When Sn₇SSe₅Te (R3m) is calculated with PET-OMat-S (machine-learned potential), the unit cell volume (hexagonal axes) is 1183 Å³, the number of atoms in the cell is 42 and the volume per atom is 28.16 Å³.
We ran PET-OMAD-S (machine-learned potential) on L10 PdCu and found that its unit cell volume (Z = 1) is 25.97 Å³.
When C40 tungsten disilicide is calculated with DFT-LDA, the unit cell volume is 118.7 Å³, the number of formula units Z is 3 and the volume per atom is 13.19 Å³.
When GeSc₂SeTe₃ (Imm2) is calculated with PET-OMAD-S (machine-learned potential), the volume of the conventional unit cell is 372.3 Å³ and the number of atoms in the cell is 14.
When Sn₅S₉Se (Cm) is calculated with PBE+D3(BJ), the unit cell volume is 685.5 Å³, the number of formula units Z is 2 and the volume per atom is 22.85 Å³.
When RbCsO (F-43m) is calculated with r²SCAN, the unit cell volume is 340.7 Å³ and the number of atoms in the cell is 12.
When W₂SnS₅Te (Cm) is calculated with r2SCAN+rVV10, the volume of the conventional unit cell is 391.2 Å³ and the number of atoms in the cell is 18.
When RuRhO₄ (P2₁/c) is calculated with GGA-PBE, the volume of the unit cell is 127.8 Å³, the number of formula units Z is 2 and the volume per atom is 10.65 Å³.
When NaCaIBr2 (C2/m) is calculated with r2SCAN+rVV10, the unit cell volume is 681.2 Å³ and the number of formula units Z is 4.
When InAl₂N₃ (Cmc2₁) is calculated with DFT-LDA, the unit-cell volume is 278.3 Å³, the number of atoms in the cell is 24 and the volume per atom is 11.60 Å³.
When MgGa2O4 (R3m) is calculated with r²SCAN, the conventional cell volume (hexagonal axes, Z = 6) is 431.8 Å³.
When Pt3Zn (I4/mmm) is calculated with PET-OMAD-S (machine-learned potential), the unit cell volume (8 atoms) is 116.8 Å³ and the volume per atom is 14.60 Å³.